r2SCAN+rVV10 gives orthorhombic RbGe3P3 (space group No. 26) a distance to the next valence band of 0.00 eV. r2SCAN with spin–orbit coupling gives triclinic BaAg2SiSeS3 (space group No. 1) a undoped carriers of each sign (600 K) of 1.1e+14 per cm³ and a undoped carriers of each sign (900 K) of 1.2e+16 per cm³. r2SCAN+D3(BJ) gives SnPt2S4Se2 (space group P3m1) (+1.5% uniaxial strain along [1-100]) a calculated smallest direct gap of 1.077 eV. r²SCAN gives orthorhombic Zr2CoSi (space group No. 26) a largest spin moment within a sphere of 1.27 μB and a best other order less best altermagnet of -43 meV per magnetic atom. r2SCAN+rVV10 predicts that tetragonal CsHF (space group No. 139) has a volume of 22.1 Å³/atom. r2SCAN+rVV10 gives orthorhombic K2CuBr2Cl2 (space group No. 65) an electron density of states mass of 8.1 m_e, an effective density of conduction states at 300 K of 5.8e+20 per cm³, a distance to the next conduction band of its spin of 2.72 eV, a hole mass of 2.5 m_e, a hole density of states mass of 6.6 m_e and an effective density of valence states at 300 K of 4.2e+20 per cm³. r2SCAN+rVV10 predicts that AA-stacked graphite (carbon) has a states at the Fermi level per eV per atom of its element (C 2p) of 0.015. r2SCAN+rVV10 predicts that CsRbReO4 (space group I-4) has an energy above hull of 133 meV/atom, a cohesive energy of 4.86 eV/atom, a density of 3.96 g/cm³ and a formation energy with spin-orbit coupling of -1.849 eV/atom. r²SCAN predicts that hexagonal Ti2SiN (space group No. 194) has a shear modulus of 122 GPa and a Young's modulus of 303 GPa. GGA-PBEsol gives rhombohedral Ti2PtNiGe2 (space group No. 160) (uniaxial strain ε = +2% along [0001]) a lowest optical phonon at the zone centre (negative if imaginary) of 110.7 cm⁻¹. r²SCAN predicts that tetragonal Ca2MgSn2 (space group No. 127) has a field gradient Vzz (Ca) of 1.56 ×10²¹ V/m², a field gradient's asymmetry (Ca) of 0.03, a quadrupole coupling size (Ca) of 1.54 MHz, a highest NQR line (Ca) of 0.330 MHz, a field gradient Vzz (Mg) of 1.52 ×10²¹ V/m² and a field gradient's asymmetry (Mg) of 0.00. r²SCAN predicts that TaNb6Sn (space group Pm-3) has a states at Fermi level with spin-orbit coupling of 0.83 per eV per atom. r2SCAN+rVV10 gives non-crystalline silicon aluminum oxynitride (Al/(Si+Al) = 0.33, N/(N+O) = 0.65) (remark: a learned potential made the glass) a mean Born charge (Al) of 2.80 e, a mean Born charge (N) of -2.35 e, a mean Born charge (O) of -2.00 e and a mean Born charge (Si) of 3.22 e. Boltzmann equation in PET-MAD, on a structure that the potential relaxed and DFT didn't gives monoclinic BaLa3BiSi3O13 (space group No. 4) (temperature: 300) a share of the lattice thermal conductivity that is tunnelling between modes at 300 K by the Boltzmann equation in a learned potential of 61.55 %, a share of the heat-carrying phonons' scattering that is by four-phonon collisions at 300 K by the Boltzmann equation in a learned potential of 18.0 %, a free path beyond which half of the heat is carried at 300 K by the Boltzmann equation in a learned potential of 1.6 nm, a lattice thermal conductivity along a at 300 K by the Boltzmann equation in a learned potential of 0.79 W/(m K), a lattice thermal conductivity along b at 300 K by the Boltzmann equation in a learned potential of 0.82 W/(m K) and a lattice thermal conductivity along c at 300 K by the Boltzmann equation in a learned potential of 0.79 W/(m K). r²SCAN gives orthorhombic Sc2CoIrGa4 (space group No. 38) a sizes of spin moments (with spin-orbit coupling, Co) of 0.65 μB. HSE predicts that monoclinic Rb3NpPu2S6 (space group No. 12) has a calculated least direct gap of 1.83 eV. HSE predicts that orthorhombic Ga4Sb2O9 (space group No. 55) has a calculated least direct gap of 4.12 eV, a calculated band gap with spin-orbit coupling of 4.04 eV and a calculated least direct gap with spin-orbit coupling of 4.11 eV. r2SCAN+rVV10 gives La4SnSe2S (space group Imma) a plasma frequency of 2.94 eV, a rms Fermi velocity of 4.90 ×10⁵ m/s, a resistivity times mean free path of 29.8 ×10⁻¹⁶ Ω m², a lowest plasma frequency of 2.78 eV, a highest plasma frequency of 3.16 eV and a resistivity times mean free path along best axis of 25.7 ×10⁻¹⁶ Ω m². r2SCAN+U gives rhombohedral Ni2FeSbO6 (space group No. 146) a mean electron mass of 18.00 m_e. r2SCAN+rVV10 gives trigonal Pr2SnI2 (space group No. 164) an energy of formation of -1.36 eV/atom. r2SCAN+rVV10 predicts that non-crystalline Se0.48Sb0.35In0.17 (remark: a learned potential made the glass) has a density of 5.582 g/cm³, a Young's modulus of 27.685 GPa, a mean coordination of 3.112, a mean bond length of 2.728 Å and a formation energy of -0.263 eV/atom. HSE predicts that a (100)-oriented monoclinic Hf2TiN3 surface (space group No. 11) (10.8 Å thick) (remark: doubtful: it includes the strain energy of another functional's geometry) has a surface energy of 2.52 J/m2. r2SCAN+rVV10 predicts that Tl2InNpS4 (space group P2/m) has a states at Fermi level with spin-orbit coupling of 0.23 per eV per atom. HSE gives KTlSiS3 (space group C2/m) a calculated least direct gap of 3.34 eV, a calculated band gap with spin-orbit coupling of 2.88 eV and a calculated least direct gap with spin-orbit coupling of 3.15 eV.